BLYP run on Cd2Mg2SeS3 (#1) finished: cell volume V = 209.2 Å³, number of formula units Z = 1